Simulation summary

When Hg3CdTe4 in Pc, no. 7 is calculated with DFT-r2SCAN, the unit cell volume is 568.5 Å³ and the number of formula units Z is 2.